Computed values

Ca9Sn3O2 (space group P-3m1) was studied in derived from AMSET without the carriers' screening of phonons (r²SCAN's bands fitted to HSE06's, with spin-orbit coupling), and from the phonons' Boltzmann equation (r²SCAN), where its figure of merit zT at 600 K and optimal hole doping, with κl scaled from its 300 K value equals 0.23.